| formula | space group | theory | result |
|---|---|---|---|
| Ni3Cr2Sb(PO4)6 | R3 | r2SCAN+U | nearest neighbours (P–O) 1.48 Å; nearest neighbours (Sb–O) 1.92 Å; nearest neighbours (Ni–O) 1.94 Å; nearest neighbours (Cr–O) 1.99 Å |
| SeF | P1 | r2SCAN+rVV10 | nearest neighbours (Se–F) 1.72 Å; nearest neighbours (Se–Se) 2.34 Å |
| ScV2O4 | I41/amd | r2SCAN+U | nearest neighbours (Sc–O) 1.99 Å; nearest neighbours (V–O) 2.07 Å |
| TiPd4Zn5 | P4/mmm | r2SCAN | nearest neighbours (Pd–Zn) 2.61 Å; nearest neighbours (Ti–Zn) 2.75 Å |
| Pt7InBi2P2 | I4/mmm | r2SCAN | nearest neighbours (Pt–P) 2.29 Å; nearest neighbours (Pt–In) 2.79 Å; nearest neighbours (Pt–Bi) 2.84 Å |
| Zr3Co2 | C2/m | r2SCAN | nearest neighbours (Zr–Co) 2.55 Å |
| Ca2Rh3Sn5 | Cmc21 | r2SCAN | nearest neighbours (Rh–Sn) 2.62 Å; nearest neighbours (Ca–Rh) 2.86 Å; nearest neighbours (Ca–Sn) 3.16 Å |
| Sc6BiAs2Te3 | C2/m | r2SCAN | nearest neighbours (Sc–As) 2.67 Å; nearest neighbours (Sc–Bi) 2.90 Å; nearest neighbours (Sc–Te) 2.90 Å |
| V6WGe | Amm2 | r2SCAN | nearest neighbours (V–V) 2.55 Å; nearest neighbours (V–Ge) 2.59 Å; nearest neighbours (V–W) 2.59 Å |
| SrCa2MnCl8 | P2/m | r2SCAN+U+rVV10 | nearest neighbours (Mn–Cl) 2.54 Å; nearest neighbours (Ca–Cl) 2.73 Å; nearest neighbours (Sr–Cl) 2.84 Å |
| ZrCu2Zn3 | P63/mmc | r2SCAN | nearest neighbours (Cu–Zn) 2.47 Å; nearest neighbours (Zn–Zn) 2.63 Å; nearest neighbours (Zr–Cu) 2.75 Å |
| Ba2AgSe3 | Cmcm | r2SCAN+rVV10 | nearest neighbours (Ag–Se) 2.62 Å; nearest neighbours (Ba–Se) 3.20 Å |
| La2ScAg3Sn4 | P-4m2 | r2SCAN | nearest neighbours (Ag–Sn) 2.67 Å; nearest neighbours (Sc–Sn) 2.88 Å; nearest neighbours (La–Ag) 3.49 Å |
| Ac2CuRuO6 | I4/m | r2SCAN | nearest neighbours (Ru–O) 1.95 Å; nearest neighbours (Cu–O) 2.03 Å; nearest neighbours (Ac–O) 2.59 Å |
| RbCaMn2I8 | P-3 | r2SCAN+U+rVV10 | nearest neighbours (Mn–I) 2.66 Å; nearest neighbours (Ca–I) 3.09 Å; nearest neighbours (Rb–I) 4.19 Å |
| Na3Ca2OsO6 | C2/m | r2SCAN | nearest neighbours (Os–O) 2.00 Å; nearest neighbours (Ca–O) 2.31 Å; nearest neighbours (Na–O) 2.34 Å |